Within DFT-r2SCAN, Sc3As2 (Pnma) is found to have a dimensionless electron–phonon coupling (EPC) strength λ of 0.24, a Σλ_ν/λ for the three lowest phonon branches (ν = 1–3) of 10 %, a superconducting transition temperature of 0.00 K, a Tc (anisotropic) of 0.00 K, a phonon-enhanced Sommerfeld coefficient of 8.7 mJ/(K² mol of formula units) and a N(EF) for both spins of 0.59 per eV per atom.
Within PBEsol + spin-orbit coupling, B33 HfNi (Cmcm) is found to have a dimensionless electron–phonon coupling (EPC) strength λ of 0.38, a Σλ_ν/λ for the three lowest phonon branches (ν = 1–3) of 55 %, a superconducting transition temperature of 0.11 K, a Tc (anisotropic) of 0.18 K, a Tc^McMillan of 0.14 K and a critical temperature Tc estimated with the Allen–Dynes equation of 0.15 K.
Rh2ZnIn (P4/mmm) was studied in DFT-r2SCAN, where its dimensionless electron–phonon coupling (EPC) strength λ equals 0.09, its Σλ_ν/λ for the three lowest phonon branches (ν = 1–3) equals 43 %, its superconducting transition temperature equals 0.00 K, its Tc (anisotropic) equals 0.00 K, its phonon-enhanced Sommerfeld coefficient equals 3.3 mJ/(K² mol of formula units) and its N(EF) for both spins equals 0.32 per eV per atom.
LaPt4Ge12 (Im-3) was studied in DFT-r2SCAN, where its dimensionless electron–phonon coupling (EPC) strength λ equals 1.24, its Σλ_ν/λ for the three lowest phonon branches (ν = 1–3) equals 20 %, its superconducting transition temperature equals 12 K, its Tc (anisotropic) equals 12 K, its Tc^McMillan equals 11 K and its critical temperature Tc estimated with the Allen–Dynes equation equals 12 K. Measurements on it find a superconducting temperature of 8.27 K (filled skutterudite).
Within PBEsol + spin-orbit coupling, CaBi (P63/mmc) is found to have a dimensionless electron–phonon coupling (EPC) strength λ of 0.24, a Σλ_ν/λ for the three lowest phonon branches (ν = 1–3) of 19 %, a superconducting transition temperature of 0.00 K, a Tc (anisotropic) of 0.00 K, a phonon-enhanced Sommerfeld coefficient of 1.5 mJ/(K² mol of formula units) and a N(EF) for both spins of 0.25 per eV per atom.
Within DFT-r2SCAN, divanadium hydride (I41/amd) is found to have a dimensionless electron–phonon coupling (EPC) strength λ of 0.67, a Σλ_ν/λ for the three lowest phonon branches (ν = 1–3) of 28 %, a superconducting transition temperature of 5.6 K, a Tc (anisotropic) of 6.6 K, a Tc^McMillan of 6.3 K and a critical temperature Tc estimated with the Allen–Dynes equation of 6.5 K.
Within DFT-r2SCAN, Er4Rh7Sb6 (Im-3m) is found to have a dimensionless electron–phonon coupling (EPC) strength λ of 0.46, a Σλ_ν/λ for the three lowest phonon branches (ν = 1–3) of 6 %, a SC transition temperature with 4f magnetism ignored of 0.63 K, a superconducting transition temperature from an anisotropic calculation without 4f moments of 0.72 K, a McMillan Tc neglecting 4f magnetic moments of 0.71 K and an Allen-Dynes superconducting critical temperature in the absence of 4f moments of 0.72 K.
ZrSb (P213) was studied in PBEsol + spin-orbit coupling, where its dimensionless electron–phonon coupling (EPC) strength λ equals 0.24, its Σλ_ν/λ for the three lowest phonon branches (ν = 1–3) equals 18 %, its superconducting transition temperature equals 0.00 K, its Tc (anisotropic) equals 0.00 K, its phonon-enhanced Sommerfeld coefficient equals 2.6 mJ/(K² mol of formula units) and its N(EF) for both spins equals 0.44 per eV per atom.